DFT results

ZnMn2O6 [P-31m]; r2SCAN+U; mean atomic volume: 10 Å^3/atom
EuK4Ge2Se6 [C2, no. 5]; r2SCAN+rVV10; density of states effective mass for electrons: 0.74 m_e; effective density of states for electrons at room temperature: 1.6e+19 per cm³; ΔE to next CB (same spin): 0.62 eV; absolute energy difference between the majority- and minority-spin conduction band edges: 0.02 eV; valence-band density-of-states effective mass: 29 m_e; VB effective density of states at room temperature: 4e+21 per cm³
Ca2Te7O16 [C2, no. 5], temperature: 300; Boltzmann equation in the hybrid HSE06; mean phonon thermal conductivity at room temperature from Boltzmann transport with the HSE06 hybrid functional: 0.68 W/mK; lowest principal lattice thermal conductivity (LTC) at room temperature from an HSE06 phonon BTE calculation: 0.54 W/mK; lattice thermal conductivity anisotropy ratio κ_max/κ_min at room temperature (BTE, HSE06): 1.55; mean relative phonon linewidth at room temperature (BTE, HSE06): 5.48 %; HSE06 BTE fraction of phonon thermal conductivity arising from intermode tunneling at room temperature: 51.29 %
ScPt/CdZnTe2 (001) contact; DFT-r2SCAN; interfacial energy σ: 0.44 J m-2
Sc2Si3 [Fdd2, no. 43], (010) slab; DFT-r2SCAN; work function φ: 3.6 eV
K2AtBr [R-3m, no. 166]; r2SCAN+rVV10; m_n* parallel to the (001) plane: 0.33 m_e; m_e* along c: 0.32 m_e
MgCu2SiSe4 [Pmn2_1, no. 31], at 300 kelvin; DFT-r2SCAN; median mean free path Λ of thermal energy carriers: 130 nm; median phonon group velocity (heat-carrying modes): 2.1 km s⁻¹; median relaxation time of heat-carrying phonons: 41 ps
AcBa2TlO5 [Cmc2_1, no. 36]; DFT-r2SCAN; calculated band-gap energy: 1.4 eV
YPt3P [P4mm]; DFT-r2SCAN; interband part of Im ε(ω) at a photon energy of 0.5 eV: 47; interband part of Im ε(ω) at a photon energy of 0.75 eV: 47; interband part of Im ε(ω) at a photon energy of 1 eV: 34; interband part of Im ε(ω) at a photon energy of 1.25 eV: 35; interband part of Im ε(ω) at a photon energy of 1.5 eV: 34; interband part of Im ε(ω) at a photon energy of 2 eV: 19
HoZrSb [I4/mmm], (103) surface, ending in half a plane of Zr over Sb; r2SCAN+rVV10; change in distance of the outermost Zr atoms from the slab midplane on relaxation: -0.21 Å
Ir6YGe3Si [P-6m2, no. 187], (10-10) slab, terminated by 2 Ge over Ir and, on the other side, terminated by Ir over 2 Ir; DFT-r2SCAN; γ_avg: 2.08 J m-2; average isotropic surface stress (positive = tensile): 1.5 N/m
Bi2Mg5 [C2/c, no. 15]; r2SCAN+rVV10; reflectance at 450 nm: 66 %; reflectance at 550 nm: 63 %; reflectance at 633 nm: 65 %; reflectance at 650 nm: 65 %